We ran PET-OMat-S (machine-learned potential) on Sn2Ni2Au [Pmma, no. 51] and found that its volume of the unit cell (Z = 2) is 170.7 Å³ and its volume per atom is 17.07 Å³. When beta-CoAl is calculated with r2SCAN (remark: doubtful), the cell volume V (Z = 1) is 22.51 Å³. When W3MoO12 [I4mm] is calculated with HSE06, the unit cell volume is 445.6 Å³, the number of atoms in the cell is 32 and the volume per atom is 13.92 Å³. When Sn3PdPt2La2Ca [Amm2, no. 38] is calculated with r2SCAN, the volume of the unit cell (18 atoms) is 419.6 Å³. We ran r2SCAN on RuMgLaSrO6 [R3, no. 146] and found that its unit cell volume (hexagonal axes, 30 atoms) is 366.3 Å³. When C4H5BrAtN3 [P-1, no. 2] is calculated with r2SCAN+D3(BJ), the volume of the conventional unit cell is 401.7 Å³, the number of formula units Z is 2 and the volume per atom is 14.35 Å³. When LaRhGe3 [I4mm] is calculated with r2SCAN+rVV10+SOC, the volume of the unit cell (Z = 2) is 196.2 Å³. We ran PBEsol on Sr5BaSPo3Te2 [Cm, no. 8] and found that its cell volume is 874.7 Å³ and its number of atoms in the cell is 24. When SnGeTe2 [R-3m, no. 166] is calculated with PET-MAD-S 1.6 (machine-learned potential), the unit cell volume (hexagonal axes) is 353.9 Å³, the number of formula units Z is 3 and the volume per atom is 29.49 Å³. When InSe2 [C2/m, no. 12] is calculated with PET-OMat-S+D3(BJ) (machine-learned potential), the conventional cell volume (12 atoms) is 307.9 Å³. We ran r2SCAN+U on MgV4O20P4 [P-1, no. 2] and found that its unit cell volume is 328.3 Å³ and its number of formula units Z is 1. When Au2MoNb2 [I4/mmm, no. 139] is calculated with r2SCAN-L, the unit cell volume (Z = 2) is 173.8 Å³. We ran PBE on lead indium niobate (Pb2InNbO6) [Amm2, no. 38] and found that its conventional cell volume (20 atoms) is 305.9 Å³ and its volume per atom is 15.29 Å³. When Cr2W [Fd-3m, no. 227] is calculated with PBEsol, the cell volume V (24 atoms) is 305.0 Å³. We ran PBEsol on LaCo2Ge2 [I4/mmm] and found that its unit cell volume is 165.4 Å³, its number of atoms in the cell is 10 and its volume per atom is 16.54 Å³. We ran PBEsol on HgCdBe2Se4 [I-4, no. 82] and found that its conventional cell volume is 349.5 Å³, its number of formula units Z is 2 and its volume per atom is 21.85 Å³.